Computed values

crystal	case	functional	remark	result
glassy O-In-Ga-Zn (14.3 at.% In, 14.3 at.% Ga and 14.3 at.% Zn, balance O)	V_{Zn} defect	hybrid DFT (HSE06)	this method failed its lab check; a learned potential made the glass	standard deviation over sites of the transition level above valence band (0/-1) 0.27 eV; standard deviation over sites of the transition level above valence band (-1/-2) 0.23 eV; standard deviation over sites of the transition level above valence band (0/-2) 0.21 eV
glassy Si3N4	Fe_{i} defect	hybrid DFT (HSE06)	this method failed its lab check in oxides; a learned potential made the glass	standard deviation over sites of the transition level above valence band (+2/+1) 0.27 eV; standard deviation over sites of the transition level above valence band (+1/0) 0.14 eV
amorphous LaAlO3	interstitial C	hybrid DFT (HSE06)	this method failed its lab check; a learned potential made the glass	standard deviation over sites of the transition level above valence band (+2/-1) 0.19 eV; standard deviation over sites of the transition level above valence band (-1/-4) 0.23 eV; standard deviation over sites of the transition level above valence band (+2/-4) 0.09 eV
glassy O-Ga (40 at.% Ga, balance O)	Cu_{i} defect	hybrid DFT (HSE06)	this method failed its lab check; a learned potential made the glass; the carrier often lies away from the defect	standard deviation over sites of the transition level above valence band (+3/+2) 0.49 eV
glassy Al-O-N (42.9 at.% O and 14.3 at.% N, balance Al)	Cl_{N} defect	hybrid DFT (HSE06)	this method failed its lab check in oxides; a learned potential made the glass; the carrier often lies away from the defect	standard deviation over sites of the transition level above valence band (+2/+1) 0.27 eV; standard deviation over sites of the transition level above valence band (+1/0) 0.51 eV; standard deviation over sites of the transition level above valence band (+2/0) 0.30 eV